Computed values

Q: What does r2SCAN+rVV10 give for PdTa2S5 [C2/m]?
A: The unit cell volume is 601.0 Å³ and the number of formula units Z is 4.

Q: What does r²SCAN give for V7Os [I4/mmm]?
A: The unit-cell volume (16 atoms) is 211.8 Å³.

Q: What does r²SCAN give for SrCuBi [P4/nmm]?
A: The unit cell volume (Z = 2) is 163.5 Å³ and the volume per atom is 27.25 Å³.

Q: What does SevenNet-0 (machine-learned potential) give for KB2C6 [Amm2]?
A: The unit-cell volume is 253.4 Å³, the number of atoms in the cell is 18 and the volume per atom is 14.08 Å³.

Q: What does r²SCAN give for K3Al2H9 [P-3m1]?
A: The volume of the conventional unit cell (Z = 1) is 180.9 Å³.

Task: estimate the GGA-PBEsol result for NbV3O8 [C222].
Answer: unit-cell volume 270.9 Å³ and number of formula units Z 2

Task: estimate the optPBE-vdW result for BaAuAs [P63/mmc].
Answer: unit cell volume (6 atoms) 170.0 Å³ and volume per atom 28.33 Å³

Q: What does r²SCAN give for Th2Co2In [P4/mbm]?
A: The cell volume (Z = 2) is 218.7 Å³.